First-principles data

1. 1T-PtS2 (P-3m1): HSE06 minimum vertical separation between the two lowest conduction bands near the CBM (HSE06, up to 5 eV) 0.22 eV, limited conduction-band DOS effective mass from HSE06 1.27 m₀
2. monoclinic Ga₄Al₂O₉ (C2/m, no. 12), carriers: electrons: HSE06 minimum vertical separation between the two lowest conduction bands near the CBM (HSE06, up to 5 eV) 0.75 eV